Calculated properties

When K2HgPu3O12 (P-1, no. 2) is calculated with r2SCAN+U, the minimum plutonium–oxygen bond distance d_min is 1.76 Å, the minimum mercury–oxygen bond distance d_min is 2.01 Å and the minimum potassium–oxygen bond distance d_min is 2.69 Å.

We ran r²SCAN on Mg2C3 (C2/m) and found that its NN C–C separation is 1.32 Å and its minimum magnesium–carbon bond distance d_min is 2.23 Å.

When La2V3Ge4 (P2_1/c, no. 14) is calculated with r²SCAN, the minimum vanadium–germanium bond distance d_min is 2.60 Å and the minimum lanthanum–germanium bond distance d_min is 2.98 Å.

We ran r2SCAN+rVV10 on Cs2HgNp3S8 (R3m, no. 160) and found that its minimum neptunium–sulfur bond distance d_min is 2.60 Å, its minimum mercury–sulfur bond distance d_min is 3.25 Å and its minimum cesium–sulfur bond distance d_min is 3.37 Å.

When Ti5Ga6 (Immm) is calculated with r²SCAN, the NN Ga–Ga separation is 2.53 Å and the minimum titanium–gallium bond distance d_min is 2.63 Å.

We ran r²SCAN on TiNiZn3 (Pm-3m, no. 221) and found that its minimum nickel–zinc bond distance d_min is 2.48 Å, its minimum titanium–zinc bond distance d_min is 2.65 Å and its NN Zn–Zn separation is 2.65 Å.

We ran r²SCAN on Ag2SeCl (P2_1/c, no. 14) and found that its NN Se–Se separation is 2.43 Å, its minimum silver–chlorine bond distance d_min is 2.50 Å and its minimum silver–selenium bond distance d_min is 2.54 Å.

We ran r²SCAN on HfNi4Ir (F-43m, no. 216) and found that its NN Ni–Ni separation is 2.33 Å, its minimum hafnium–nickel bond distance d_min is 2.77 Å and its minimum nickel–iridium bond distance d_min is 2.77 Å.

When NaBiMgS3 (P2_1/m, no. 11) is calculated with r²SCAN, the minimum magnesium–sulfur bond distance d_min is 2.60 Å, the minimum bismuth–sulfur bond distance d_min is 2.76 Å and the minimum sodium–sulfur bond distance d_min is 2.83 Å.

We ran r²SCAN on Mg4TiTa3N8 (R-3m, no. 166) and found that its minimum tantalum–nitrogen bond distance d_min is 2.14 Å, its minimum titanium–nitrogen bond distance d_min is 2.14 Å and its minimum magnesium–nitrogen bond distance d_min is 2.19 Å.

We ran r²SCAN on La3Au4Zn4 (Immm, no. 71) and found that its minimum gold–zinc bond distance d_min is 2.58 Å and its minimum lanthanum–gold bond distance d_min is 3.24 Å.

We ran r²SCAN on LaZn2Ga (P63/mmc) and found that its minimum zinc–gallium bond distance d_min is 2.64 Å and its minimum lanthanum–zinc bond distance d_min is 3.08 Å.

When Fe3NiN (Cmcm, no. 63) is calculated with r²SCAN, the minimum iron–nitrogen bond distance d_min is 1.94 Å and the minimum iron–nickel bond distance d_min is 2.41 Å.

When C7H6FNS (P-1, no. 2) is calculated with r2SCAN+rVV10, the minimum hydrogen–nitrogen bond distance d_min is 1.01 Å, the minimum carbon–hydrogen bond distance d_min is 1.08 Å, the minimum carbon–nitrogen bond distance d_min is 1.32 Å, the minimum carbon–fluorine bond distance d_min is 1.35 Å, the NN C–C separation is 1.38 Å and the minimum carbon–sulfur bond distance d_min is 1.68 Å.

We ran r2SCAN+U on LaCrSeO6 (P-31c, no. 163) and found that its minimum selenium–oxygen bond distance d_min is 1.81 Å, its minimum chromium–oxygen bond distance d_min is 1.97 Å and its minimum lanthanum–oxygen bond distance d_min is 2.44 Å.

When CaMg2Ga10 (Fmmm, no. 69) is calculated with r²SCAN, the NN Ga–Ga separation is 2.67 Å, the minimum magnesium–gallium bond distance d_min is 2.82 Å and the minimum calcium–gallium bond distance d_min is 3.24 Å.

When K4Na2TeO6 (P2_1/c, no. 14) is calculated with r²SCAN, the minimum tellurium–oxygen bond distance d_min is 1.96 Å, the minimum sodium–oxygen bond distance d_min is 2.23 Å and the minimum potassium–oxygen bond distance d_min is 2.65 Å.

We ran r²SCAN on CoRhPt2 (P4mm, no. 99) and found that its minimum cobalt–rhodium bond distance d_min is 2.56 Å, its minimum cobalt–platinum bond distance d_min is 2.62 Å and its NN Pt–Pt separation is 2.72 Å.

We ran r²SCAN on Ag4SnSb (P4mm, no. 99) and found that its minimum silver–tin bond distance d_min is 2.80 Å, its minimum silver–antimony bond distance d_min is 2.82 Å and its NN Ag–Ag separation is 2.90 Å.

When ScRh4Zn8 (I4/mmm, no. 139) is calculated with r²SCAN, the minimum rhodium–zinc bond distance d_min is 2.53 Å and the minimum scandium–zinc bond distance d_min is 2.76 Å.

When RhIrGe4 (C2/c) is calculated with r²SCAN, the minimum rhodium–germanium bond distance d_min is 2.55 Å and the minimum iridium–germanium bond distance d_min is 2.56 Å.

We ran r2SCAN+rVV10 on RhPoCl (C2/m, no. 12) and found that its minimum rhodium–chlorine bond distance d_min is 2.52 Å and its minimum rhodium–polonium bond distance d_min is 2.64 Å.

We ran r²SCAN on La3IrAg2 (Cmmm) and found that its minimum lanthanum–iridium bond distance d_min is 2.94 Å and its minimum lanthanum–silver bond distance d_min is 3.17 Å.

We ran r²SCAN on Mo3Al4Si2 (C2, no. 5) and found that its minimum molybdenum–silicon bond distance d_min is 2.55 Å, its minimum aluminum–silicon bond distance d_min is 2.56 Å, its minimum molybdenum–aluminum bond distance d_min is 2.58 Å and its NN Al–Al separation is 2.59 Å.

We ran r²SCAN on YZrPd2 (Amm2, no. 38) and found that its minimum yttrium–palladium bond distance d_min is 2.78 Å and its minimum zirconium–palladium bond distance d_min is 2.87 Å.

We ran r²SCAN on WGa4 (Im-3m, no. 229) and found that its minimum tungsten–gallium bond distance d_min is 2.53 Å.

We ran r2SCAN+U on murdochite-type Ni6MnO8 (Fm-3m, no. 225) and found that its minimum manganese–oxygen bond distance d_min is 1.91 Å and its minimum nickel–oxygen bond distance d_min is 2.08 Å.

When YGaSi (P6_3/mmc, no. 194) is calculated with r²SCAN, the minimum gallium–silicon bond distance d_min is 2.36 Å, the minimum yttrium–gallium bond distance d_min is 3.09 Å and the minimum yttrium–silicon bond distance d_min is 3.09 Å.

When Rb3IrH6 (Fm-3m, no. 225) is calculated with r²SCAN, the minimum iridium–hydrogen bond distance d_min is 1.67 Å and the minimum rubidium–hydrogen bond distance d_min is 2.67 Å.

When PdRh2Te6 (C2/m) is calculated with r2SCAN+rVV10, the minimum rhodium–tellurium bond distance d_min is 2.61 Å and the minimum palladium–tellurium bond distance d_min is 2.69 Å.

When LiVI4 (P-1, no. 2) is calculated with r2SCAN+U+rVV10, the minimum vanadium–iodine bond distance d_min is 2.75 Å and the minimum lithium–iodine bond distance d_min is 2.90 Å.

When Mn2CoSi (I4/mmm) is calculated with r²SCAN, the minimum cobalt–silicon bond distance d_min is 2.40 Å, the minimum manganese–cobalt bond distance d_min is 2.44 Å and the NN Mn–Mn separation is 2.48 Å.